Task: estimate the DFT (r2SCAN) result for Pt3Nd7 [#186].
Answer: imaginary dielectric function ε2 (interband only) at 3 eV 6.8 and imaginary dielectric function ε2 (interband only) at 5 eV 7.1

Q: What does DFT (r2SCAN) give for Ta5Ge3 [#140]?
A: The volume per atom is 16.5 Å^3/atom.

Q: What does r²SCAN+rVV10 give for cubic LaSb(100) with a fcc Cu(100) overlayer?
A: The work of separation is 1.74 J/m², the closest atomic contact across the interface is 2.56 Å and the contact potential Vc is 0.70 eV.

Task: estimate the DFT (r2SCAN) result for ordered AgGaSe1.5S0.5 [#5].
Answer: silver phonon band centre 71 cm⁻¹, gallium phonon band centre 174 cm⁻¹, selenium phonon band centre 154 cm⁻¹ and sulfur phonon band centre 258 cm⁻¹